Simulation summary

HfN(100)/1L GaTe was studied in r2SCAN+rVV10 with HSE06 band edges (remark: this method failed a lab check: a barrier's change between two contacts, against spectra), where its ΦBn equals 0.387 eV and its ΦBp equals 1.736 eV. Br6 Cs2 Tl1 V1 (space group Fm-3m, no. 225) was studied in r2SCAN+U+rVV10, where its net magnetic moment μ equals 0.00 μB/atom. Within r2SCAN+rVV10, Fm-3m Rh(110) on F-43m SiGe(110) is found to have a closest atomic contact across the interface of 2.28 Å and a dipole-induced potential shift at the interface of -0.37 eV. Within r2SCAN, EuMoO4F (space group P21/c) (at 600 K) is found to have an intragranular κ_lat along the a axis (grain size 100 nm) of 1.2 W/m·K, a single-grain lattice thermal conductivity κl (b axis, 100 nm grain) of 1.1 W/m·K and a lattice thermal conductivity along the c axis within a single 100 nm grain of 1.3 W/m·K. The (100) surface of Mg3Ru (space group I4/mmm) (10.2 Å film) was studied in r2SCAN+SOC (remark: doubtful: the cell's symmetry or starting geometry may have kept it from a lower structure), where its mean density of states in a window of roughly ±0.2 eV centred on EF equals 0.700 states/eV per atom. Within r2SCAN+SOC, Ir2 Sc3 Zn1(110) surface (space group P4/mmm, no. 123) (film thickness 9.0 Å) (remark: doubtful: it includes the strain energy of another functional's geometry) is found to have a surface formation energy of 1.69 J/m². Fe1 Ir12 Rh3 (space group P4/mmm, no. 123) was studied in r2SCAN, where its per-atom electron population of the occupied Fe(3d) states equals 6.5, its occupied Fe 3d band centre relative to EF equals -3.54 eV, its per-atom electron population of the occupied Rh(4d) states equals 8.1, its occupied Rh 4d band centre relative to EF equals -3.60 eV, its per-atom electron population of the occupied Ir(5d) states equals 7.8 and its occupied Ir 5d band centre relative to EF equals -3.76 eV. La4Co3MnO12 (space group P-1) was studied in r2SCAN+U, where its net magnetic moment μ equals 0.50 μB/atom. Within r2SCAN, the (110) surface of Li2Ti6O13 (space group C2/m) (ending in O over O and TiO) is found to have a change in distance of the outermost O atoms from the slab midplane on relaxation of -0.02 Å. Within r2SCAN, Zr3N2 (space group P-3m1) is found to have an ε2^inter(3 eV) of 9.5 and an ε2^inter(5 eV) of 5.6. C1 In2 Y6(100) surface (space group Fm-3m, no. 225) (outermost layer Y₂In₂, subsurface Y₄C) was studied in r2SCAN, where its E_vac − EF equals 3.06 eV. Within r2SCAN, calcium scandium oxide(100) surface (space group Cmce, no. 64) is found to have a surface formation energy of 0.82 J/m². Be1 C1 N2 (space group I-4m2, no. 119) (300 K) was studied in r2SCAN, where its upper cut-off frequency enclosing 50% of the integrated spectral thermal conductivity κ(ω) equals 166 cm⁻¹ and its upper cut-off frequency enclosing 90% of the integrated spectral thermal conductivity κ(ω) equals 334 cm⁻¹. Within r2SCAN, Bi1 Pt6 Zn1 (space group P4/mmm, no. 123) is found to have a spectral reflectance R(λ) at 450 nm of 66 %, a spectral reflectance R(λ) at 550 nm of 62 %, a spectral reflectance R(λ) at 633 nm of 63 % and a spectral reflectance R(λ) at 650 nm of 63 %. Within r2SCAN with spin–orbit coupling, holes in Ba4 S1 Se1 Te2 (space group P2/m, no. 10) is found to have a (S²σ/τ)_max at room temperature subject to abs(S) ≥ 100 μV/K of 3.7 ×10¹⁰ W/(m K² s) and a (S²σ/τ)_max at T = 600 K subject to abs(S) ≥ 100 μV/K of 17 ×10¹⁰ W/(m K² s). Within r2SCAN, a Tl atom occupying an In lattice site (Tl_In) in In2 N1 Y6 (space group Fm-3m, no. 225) (1 of 8 replaced) is found to have an energy of substitution of 0.34 eV.